WB (tungsten monoboride) in Pnma, H_i | r²SCAN | total magnetic moment of the cell with one extra H atom relative to the pristine cell 0.00 Bohr magnetons